Simulation summary

[DFT (r2SCAN)] Ca5Zn4In (space group P4/mmm): 3d-projected electron count per Zn site in the occupied bands = 10, zinc 3d band centre (filled states only, Fermi level at zero) = -7.16 eV, 5s-projected electron count per In site in the occupied bands = 1.6, indium 5s band centre (filled states only, Fermi level at zero) = -5.18 eV, 5p-projected electron count per In site in the occupied bands = 3.0, indium 5p band centre (filled states only, Fermi level at zero) = -1.49 eV
[r2SCAN+rVV10] potassium lithium titanium arsenide K2LiTiAs2 (space group No. 72): 3p-projected electron count per K site in the occupied bands = 6.0, potassium 3p band centre (filled states only, valence band top at zero) = -15.04 eV, 3d-projected electron count per Ti site in the occupied bands = 2.8, titanium 3d band centre (filled states only, valence band top at zero) = -1.54 eV, 4s-projected electron count per As site in the occupied bands = 1.7, arsenic 4s band centre (filled states only, valence band top at zero) = -10.19 eV
[r2SCAN+rVV10] CuNb2Te4 (space group P3m1): 3d-projected electron count per Cu site in the occupied bands = 9.8, copper 3d band centre (filled states only, Fermi level at zero) = -3.07 eV, 4d-projected electron count per Nb site in the occupied bands = 4.4, niobium 4d band centre (filled states only, Fermi level at zero) = -2.14 eV, 5s-projected electron count per Te site in the occupied bands = 1.7, tellurium 5s band centre (filled states only, Fermi level at zero) = -11.46 eV
[DFT (r2SCAN)] intermetallic Nb6MnGa (space group No. 200): 4d-projected electron count per Nb site in the occupied bands = 4.3, niobium 4d band centre (filled states only, Fermi level at zero) = -2.01 eV, 3d-projected electron count per Mn site in the occupied bands = 5.5, manganese 3d band centre (filled states only, Fermi level at zero) = -2.69 eV, 4s-projected electron count per Ga site in the occupied bands = 1.0, gallium 4s band centre (filled states only, Fermi level at zero) = -7.18 eV